Computed values

Crystal & Space group & Theory & Remark & Result \\
\hline
Ir2 Mo1 Nb1 Si2 & Pmc2_1, No. 26 & r2SCAN & doubtful & conventional cell volume (12 atoms) 174.9 Å³; volume per atom 14.57 Å³ \\
Ti1 W2 & Fmmm, No. 69 & PBE & - & unit cell volume (12 atoms) 193.5 Å³ \\
TaMnCo2 & Fm-3m & HSE06 & - & cell volume 216.9 Å³; number of atoms in the cell 16 \\
In2 Si1 Te6 & C2/c, No. 15 & r2SCAN+rVV10 & - & cell volume V 1348 Å³; number of formula units Z 4; volume per atom 37.44 Å³ \\